Simulation summary

According to HSE06 + spin-orbit coupling, the AlP0.8125As0.1875/Ga0.8125Al0.1875P heterojunction, strained to GaP (001) has a band offset CBM(Al0.1875Ga0.8125P) − CBM(AlAs0.1875P0.8125) of 0.516 eV, a band offset VBM(AlAs0.1875P0.8125) − VBM(Al0.1875Ga0.8125P) of -0.313 eV, a calculated band gap of AlP0.8125As0.1875 of 2.029 eV and a calculated band gap of Ga0.8125Al0.1875P of 2.233 eV.
According to HSE06 + spin-orbit coupling, the InSb0.1875As0.8125/aluminum antimonide heterojunction, strained to In0.875Al0.125As (001) has a band offset CBM(AlSb) − CBM(InAs0.8125Sb0.1875) of 1.23 eV, a band offset VBM(InAs0.8125Sb0.1875) − VBM(AlSb) of -0.00659 eV, a calculated band gap of InSb0.1875As0.8125 of 0.111 eV and a calculated band gap of AlSb of 1.33 eV.
According to HSE06 + spin-orbit coupling, the MgTe0.125S0.875/germanium heterojunction, strained to Ge (110) (remark: this method failed a lab check: barrier for electrons) has a band offset CBM(Ge) − CBM(MgS0.875Te0.125) of -0.451 eV.
According to HSE06 + spin-orbit coupling, AlAs0.9375Sb0.0625/GaAs on AlAs0.9375Sb0.0625(001) has a band offset CBM(GaAs) − CBM(AlAs0.9375Sb0.0625) of -0.180 eV, a band offset VBM(AlAs0.9375Sb0.0625) − VBM(GaAs) of -0.483 eV, a calculated band gap of AlAs0.9375Sb0.0625 of 1.86 eV and a calculated band gap of GaAs of 1.19 eV.
At the HSE06 + spin-orbit coupling level, the Hg0.3125Zn0.6875S0.75Se0.25/ZnTe0.1875Se0.8125 heterojunction, strained to GaAs (001) shows a band offset CBM(ZnSe0.8125Te0.1875) − CBM(Hg0.3125Zn0.6875S0.75Se0.25) of 0.727 eV, a band offset VBM(Hg0.3125Zn0.6875S0.75Se0.25) − VBM(ZnSe0.8125Te0.1875) of -0.506 eV, a calculated band gap of Hg0.3125Zn0.6875S0.75Se0.25 of 1.785 eV and a calculated band gap of ZnTe0.1875Se0.8125 of 2.006 eV.
According to HSE06 + spin-orbit coupling, the gallium nitride/Ga0.875Al0.125N heterojunction, strained to AlN (0001) has a band offset CBM(Al0.125Ga0.875N) − CBM(GaN) of 0.146 eV, a calculated band gap of GaN of 3.32 eV and a calculated band gap of Ga0.875Al0.125N of 3.58 eV.
At the a dielectric-dependent hybrid + spin-orbit coupling level, β-Ga2O3/β-Al1.25In0.25Ga0.5O3 on β-Ga2O3(001) shows a band offset CBM(β-Al1.25In0.25Ga0.5O3) − CBM(β-Ga2O3) of 0.651 eV, a calculated band gap of β-Ga2O3 of 5.04 eV and a calculated band gap of β-Al1.25In0.25Ga0.5O3 of 5.92 eV.
According to HSE06 + spin-orbit coupling, GaAs0.3125Sb0.6875/AlSb on GaSb(001) has a band offset CBM(AlSb) − CBM(GaAs0.3125Sb0.6875) of 0.769 eV, a band offset VBM(GaAs0.3125Sb0.6875) − VBM(AlSb) of 0.387 eV, a calculated band gap of GaAs0.3125Sb0.6875 of 0.300 eV and a calculated band gap of AlSb of 1.456 eV.
According to HSE06 + spin-orbit coupling, the Al0.875In0.125As/aluminum phosphide heterojunction, strained to GaAs (001) has a band offset CBM(AlP) − CBM(In0.125Al0.875As) of -0.467 eV, a band offset VBM(In0.125Al0.875As) − VBM(AlP) of 0.484 eV, a calculated band gap of Al0.875In0.125As of 1.869 eV and a calculated band gap of AlP of 1.886 eV.
According to a dielectric-dependent hybrid + spin-orbit coupling, the strontium zirconate/Ca0.5Sr0.5ZrO3 heterojunction, strained to NdScO3 (001) (remark: this method failed a lab check: barrier for electrons) has a band offset CBM(Sr0.5Ca0.5ZrO3) − CBM(SrZrO3) of 0.123 eV.
At the a dielectric-dependent hybrid + spin-orbit coupling level, the LaLu0.25Ga0.75O3/SrTi0.5Zr0.5O3 heterojunction, strained to SrTiO3 (001) (remark: this method failed a lab check: barrier for electrons) shows a band offset CBM(SrZr0.5Ti0.5O3) − CBM(LaGa0.75Lu0.25O3) of -1.933 eV.
At the a dielectric-dependent hybrid + spin-orbit coupling level, the β-Ga1.25Al0.75O3/β-In0.5Al1.5O3 heterojunction, strained to β-Ga1.25Al0.75O3 (001) shows a band offset CBM(β-In0.5Al1.5O3) − CBM(β-Ga1.25Al0.75O3) of 0.111 eV, a calculated band gap of β-Ga1.25Al0.75O3 of 5.937 eV and a calculated band gap of β-In0.5Al1.5O3 of 6.148 eV.